- CsRbVS3 (C2/m, monoclinic): r2SCAN+rVV10 energy above hull 0.0 meV/atom, cohesive energy 4.05 eV/atom, density 3.26 g/cm³
- Li2BaI4 (I-42d): r2SCAN+rVV10 energy above hull 39 meV/atom, cohesive energy 3.25 eV/atom, density 4.17 g/cm³, formation energy with spin-orbit coupling -1.623 eV/atom
- K3NdTb2Te6 (C2/m, monoclinic): r2SCAN+rVV10 (remark: 4f levels left out) energy above hull 1 meV/atom, density 5.22 g/cm³, formation energy with spin-orbit coupling -1.651 eV/atom
- PbPdPaSe3 (P21/m, monoclinic): r2SCAN+rVV10 energy above hull 74 meV/atom, cohesive energy 4.76 eV/atom, density 8.29 g/cm³, formation energy with spin-orbit coupling -0.971 eV/atom
- RbTl2Rh3F12 (R-3m, rhombohedral): r2SCAN energy above hull 6 meV/atom, cohesive energy 3.78 eV/atom, density 5.86 g/cm³, formation energy with spin-orbit coupling -1.998 eV/atom
- Ba4AsCl5 (Immm): r2SCAN+rVV10 energy above hull 50 meV/atom, cohesive energy 4.43 eV/atom, density 3.71 g/cm³
- C8H6CuN8 (C2/c, monoclinic): r2SCAN+rVV10 energy above hull 328 meV/atom, cohesive energy 4.96 eV/atom, density 1.66 g/cm³
- Ca3Al3N5 (P-1, triclinic): r2SCAN energy above hull 0.0 meV/atom, cohesive energy 5.12 eV/atom, density 3.10 g/cm³